Simulation summary

compound & symmetry & theory & remark & result \\
\hline
PaCrGe$_{2}$O$_{8}$ & I$\bar{4}$m2 & r2SCAN+U & - & mean spins with what they induce (Cr) 3 μB \\
VCr$_{3}$Na$_{3}$O$_{8}$ & C2 & r2SCAN+U & - & mean spins with what they induce (V) 1 μB \\
MgFeB14 & Imma & r2SCAN meta-GGA & With all its spins parallel, the crystal lies 141 meV per spin above this order in r2SCAN, which is far more than in the model. So its spins don't follow the model, and none of these values can be relied on & mean spins with what they induce (Fe) 3.49 μB \\
C$_{14}$H$_{22}$CoN$_{4}$O$_{10}$ & P$\bar{1}$ & r2SCAN+rVV10 & - & mean spins with what they induce (Co) 3 μB \\